First-principles data

Formula, Symmetry, System, Theory, Remark, "κl,avg (300 K, BTE, r2SCAN+U, mass of one element modified) [W/(m K)]", "κL along the highest-κL direction with one element's mass modified (BTE, r²SCAN+U, 300 K) [W/(m K)]", "Lattice thermal conductivity along the least conductive direction at 300 K (BTE, r2SCAN+U, atomic mass of one element modified) [W/(m K)]", max/min anisotropy of κ_lat at 300 K from the r2SCAN+U phonon BTE with mass substitution on one element, "Average κL without isotope scattering at 300 K (r2SCAN+U BTE, one element's mass changed) [W/(m K)]", "a-axis phonon thermal conductivity κph at T = 300 K (Boltzmann transport, r2SCAN with Hubbard U, one element's mass artificially changed) [W/(m K)]"
A-site-ordered perovskite YCu₃Mn₄O₁₂, "Im3̄, cubic", "temperature: 300, mass of: Y, mass: 200.0", "Boltzmann equation in r2SCAN+U, with Y's mass set to 200", "without scattering by electrons or spins; metallic, and in good metals electrons carry most of the heat; the lattice part leaves out scattering by electrons, so may be too high", 6.53, 6.53, 6.53, 1.00, 6.59, 6.53
CrSbO₄, "I4₁md, tetragonal", "temperature: 300, mass of: Sb, mass: 52.0", "Boltzmann equation in r2SCAN+U, with Sb's mass set to 52", without scattering by spins, 51.41, 67.46, 43.39, 1.55, 52.00, 43.39